CaEuSc2O5 (space group Cmcm); r²SCAN; total magnetic moment: 0.00 μB per formula unit
Li2Al2TiSi3O12 (space group P21); r²SCAN; total magnetic moment: 0.00 μB per formula unit
Hg11Te12 (space group Pmm2); r2SCAN+rVV10; total magnetic moment: 0.00 μB per formula unit
RhCo (space group P-3m1); GGA-PBEsol; total magnetic moment: 0.00 μB per formula unit
Pb2InTe2I (space group Cmcm); r²SCAN; total magnetic moment: 0.00 μB per formula unit
LiSc3O4 (space group Pm-3m); r²SCAN; total magnetic moment: 0.00 μB per formula unit
Fe7Ni3 (space group C2/m); GGA-PBEsol; total magnetic moment: 17.62 μB per formula unit
tetragonal hafnium oxide; r²SCAN; total magnetic moment: 0.00 μB per formula unit
Cs8Cd7In8RuF48 (space group Cm); r²SCAN (remark: the magnetic order is undecided); total magnetic moment: 4.00 μB per formula unit
PtNi4 (space group I4/m); LDA; total magnetic moment: 2.77 μB per formula unit
CuCdGaS3 (space group Cm); HSE06+D3; total magnetic moment: 0.00 μB per formula unit
La2InSn (space group Amm2); r²SCAN; total magnetic moment: 0.99 μB per formula unit